Compound, Symmetry, Case, Functional, Strain energy per atom [meV/atom], Average in-plane stress (tensile positive) [GPa]
AgCuAl2O4, P-6m2, -1.2% biaxial strain in the (0001) plane, LDA+U, 3.608, -4.884
B2NP, P3m1, +2% biaxial strain in the (10-10) plane, N12, 11.60, 10.89